DFT results

formula & symmetry & theory & result \\
\hline
rhombohedral AuC$_2$CsN$_2$ & R-3m & r²SCAN+rVV10 & conventional cell volume (hexagonal axes) 850.0 Å³; number of atoms in the cell 36; volume per atom 23.61 Å³ \\
RbBSe3 & P21/c & r²SCAN+rVV10 & unit-cell volume 528.6 Å³; number of formula units Z 4 \\
hexagonal copper scandium oxide CuScO$_2$ & P-6m2 & MACE-MPA-0 (machine-learned potential) & conventional cell volume 49.68 Å³; number of formula units Z 1 \\
rhombohedral Cd$_2$SeTe & R3m & PET-OMat-S (machine-learned potential) & cell volume (hexagonal axes) 396.8 Å³; number of formula units Z 3 \\
orthorhombic Fe$_2$Co intermetallic & Fmmm & PET-OMat-S (machine-learned potential) & unit cell volume 137.6 Å³; number of atoms in the cell 12 \\
orthorhombic CN$_4$Ta$_2$V$_3$ & Amm2 & DFT (PBEsol) & cell volume V 188.7 Å³; number of atoms in the cell 20 \\
tetragonal PdNi$_2$Ga intermetallic & P4/mmm & DFT-LDA & unit cell volume 47.35 Å³; number of atoms in the cell 4; volume per atom 11.84 Å³ \\
Ba2PbTiO6 & Fm-3m & r2SCAN meta-GGA & unit cell volume 565.2 Å³; number of formula units Z 4 \\
GeSiO4 & Cmmm & LDA+U & cell volume V (12 atoms) 100.7 Å³ \\
monoclinic sodium silver osmium oxide NaAgOs$_2$O$_6$ & P2/c & r2SCAN meta-GGA & unit cell volume 222.2 Å³; number of atoms in the cell 20 \\
monoclinic copper bismuth oxide CuBiO$_2$ & C2/m & SevenNet-l3i5 (machine-learned potential) & conventional cell volume 282.9 Å³; number of formula units Z 4 \\
orthorhombic hafnium titanium zirconium nitride HfTi$_3$Zr$_4$N$_2$ & Fmmm & HSE06 hybrid DFT & volume of the unit cell 673.2 Å³; number of formula units Z 4 \\